| crystal | space group | system | theory | remark | result |
|---|---|---|---|---|---|
| CoK6S4 | P63mc | - | r²SCAN+rVV10 | - | shear modulus 13.4 GPa; Young's modulus 34.4 GPa; Poisson ratio 0.29; density 2.27 g/cm³; hydrostatic bulk modulus 26.6 GPa; universal anisotropy index 0.13 |
| Pu2PaTl3Se6 | C2/m | - | r²SCAN+rVV10 | - | states at the Fermi level 0.69 per eV per atom |
| InFeY2 | P4/mmm | - | r²SCAN + SOC | - | spin magnetisation 0.24 T |
| TlLu3C | Pm-3m | - | DFT-r2SCAN | - | sunlight absorbed by an opaque piece 54 %; daylight through a 10 nm film 26 %; mean interband ε2 from 800 to 2500 nm 16 |
| GaZn4Pt3La2 | P-4m2 | - | DFT-r2SCAN | - | electrons per atom (filled shells, La 5d) 2.3; band centre from the Fermi level (filled shells, La 5d) -2.77 eV; electrons per atom (filled shells, La 4f) 0.2; band centre from the Fermi level (filled shells, La 4f) -2.03 eV; electrons per atom (filled shells, Pt 5d) 9.2; band centre from the Fermi level (filled shells, Pt 5d) -3.34 eV |
| Sn4TiS4Se6 | P3m1 | - | r²SCAN+D3(BJ) | - | volume 24.2 Å³/atom |
| Ti5FeSn2O | Cm | - | DFT-HSE06 | - | theoretical band gap 0.00 eV |
| Ir2RhMn | I4/mmm | - | DFT-r2SCAN | - | permittivity at 633 nm (ε1) -14; permittivity at 633 nm (ε2) 37 |
| Al2CoF9 | P-3m1 | - | DFT-HSE06 | - | largest atomic moment 3.24 μB; magnetisation 0.00 T; lead of parallel spins over the best other order -3 meV per magnetic atom |
| In2AuCu | P4/mmm | P = 10 GPa | DFT-HSE06 | - | theoretical band gap 0.00 eV |
| FeP | Cmcm | - | PBEsol+DMFT | - | largest lasting moment of a d shell in the paramagnet 0.196 μB; largest instantaneous moment of a d shell 1.686 μB; mass enhancement of the quasiparticles 1.324 |
| PtLa2Ge3 | P6/mmm | (20-21)-oriented surface | DFT-r2SCAN | - | work function 3.53 eV |
| ordered K0.5Na0.5BaBr3 | R3 | - | DFT-HSE06 | - | lowest optical phonon at the zone centre (negative if imaginary) 42.30 cm⁻¹ |
| NiCe2BaS5 | I4/mcm | - | DFT-r2SCAN | - | largest spin moment within a sphere 1.23 μB; best other order less best altermagnet -20 meV per magnetic atom |
| Ba2Ge2Si | C2/m | - | DFT-r2SCAN | - | interband ε2 (3 eV) 11; interband ε2 (5 eV) 7.0 |
| InNi2Lu2 | P4/mbm | (100)-oriented surface, d_slab = 3.6 Å | DFT-HSE06 | - | theoretical band gap 0.00 eV |
| Ga3MgBa | I-4m2 | - | DFT-r2SCAN | without LO-TO splitting | top optical phonon 232 cm-1 |
| HeY2O3 | Ia-3 | nonmagnetic calculation | DFT-r2SCAN | - | energy of formation -3.12 eV/atom |
| CoPSe | P213 | - | LDA+U | doubtful | static permittivity 25.0 |
| Nb2CuC | P63/mmc | - | PET-OMat-S (machine-learned potential) | - | shear modulus (Hill average) 63.07 GPa; Young's modulus (Hill average) 167.2 GPa; elastic constant C11 260.7 GPa; elastic constant C12 108.5 GPa; elastic constant C13 117.2 GPa; elastic constant C33 233.2 GPa |
| LiInMo2O8 | C2/c | - | DFT-r2SCAN | - | distance to the next valence band 0.02 eV |
| GaZn6Au6 | P6/mmm | - | DFT-r2SCAN | - | field gradient Vzz (Zn) 2.33 ×10²¹ V/m²; field gradient's asymmetry (Zn) 0.54; quadrupole coupling size (Zn) 6.87 MHz; highest NQR line (Zn) 1.96 MHz; field gradient Vzz (Ga) 1.64 ×10²¹ V/m²; field gradient's asymmetry (Ga) 0.00 |
| Mg2Zr7 | P-31m | - | DFT-r2SCAN | - | net moment 0.00 μB/atom |
| vacancy-ordered double perovskite SnRb2Br6 | - | holes | r²SCAN + SOC | - | highest power factor over relaxation time (300 K) 16 ×10¹⁰ W/(m K² s); highest power factor over relaxation time (600 K) 32 ×10¹⁰ W/(m K² s); highest power factor over relaxation time (900 K) 39 ×10¹⁰ W/(m K² s) |
| Y4CaN4 | P2/m | - | DFT-r2SCAN | the magnetic order is undecided | largest atomic moment 0.04 μB; magnetisation 0.03 T; size of the spin polarisation at Fermi level 38 % |
| NiPt3Fe4 | P4/mmm | - | PBEsol+SOC | - | density of states within about 0.2 eV of the Fermi level 0.735 states/eV per atom; largest spin moment on one atom 2.796 μB; largest orbital moment on one atom, in size 0.064 μB |
| Ni(VO)2(PO4)2·4H2O | I4/m | evaluated at temperature T = 300 K | r²SCAN+U | - | lattice thermal conductivity within one 100 nm grain (c) 3.1 W/(m K) |
| Sc2SbO | Pmmn | - | DFT-r2SCAN | - | wavelength (dip in reflectance) 610 nm; reflectance (dip in reflectance) 35 % |
| NbNaRb2OF5 | I4mm | - | DFT-r2SCAN | - | field gradient Vzz (O) -4.70 ×10²¹ V/m²; field gradient's asymmetry (O) 0.00; quadrupole coupling size (O) 2.91 MHz; highest NQR line (O) 0.873 MHz |
| MgTl2Li2F6 | R-3m | - | DFT-HSE06 | - | theoretical band gap 5.59 eV |
| ZnC2O4·4H2O | P3121 | - | r²SCAN+rVV10 | - | field gradient Vzz (Zn) 1.44 ×10²¹ V/m²; field gradient's asymmetry (Zn) 0.49; quadrupole coupling size (Zn) 4.24 MHz; highest NQR line (Zn) 1.22 MHz |
| Cu5Pd6Sb | Cmmm | - | DFT-r2SCAN | - | absorption of a small sphere in water (400 to 700 nm) 20 μm²/μm³; absorption of a small sphere in water (700 to 1350 nm) 4.9 μm²/μm³ |